DFT results

HSE06 + spin-orbit coupling gives Al0.5Ga0.5As0.875Sb0.125/GaAs on GaAs(001) an electron barrier from the first layer into the second of -0.316 eV, a hole barrier from the first layer into the second of -0.041 eV, a computed first layer's gap of 1.662 eV and a computed second layer's gap of 1.304 eV.

r2SCAN gives Fe1 Ge1 Sc1 in Pnma an electrons per atom (filled shells, Ge 4p) of 3.5 and a band centre from the Fermi level (filled shells, Ge 4p) of -2.92 eV.